With vdW-DF2, we obtain for KTaO3 (Pm-3m) a unit cell volume (Z = 1) of 67.65 Å³. Calculations on LiCrHf2N4 (I-4m2) with DFT-r2SCAN yield a unit cell volume (Z = 2) of 167.4 Å³. With r2SCAN+SOC, we obtain for CuZn2Al (I-4m2) a unit cell volume (8 atoms) of 109.5 Å³. Calculations on HfSH2 (R3m) with DFT-PBEsol yield a volume of the unit cell (hexagonal axes) of 127.9 Å³ and a number of atoms in the cell of 12. Calculations on BaHfN2O8 (P-3m1) with DFT-PBEsol yield a unit cell volume (12 atoms) of 157.9 Å³. Calculations on Ba2NiCuAs2 (P-6m2) with MACE-MPA-0 (machine-learned potential) yield a unit cell volume of 149.4 Å³ and a number of atoms in the cell of 6. With DFT-r2SCAN, we obtain for Ca2Cu5N3 (P21/m) a volume of the unit cell of 524.8 Å³, a number of formula units Z of 4 and a volume per atom of 13.12 Å³. Calculations on Cu6GaAl (P-6m2) with DFT-r2SCAN yield a unit cell volume (8 atoms) of 96.80 Å³.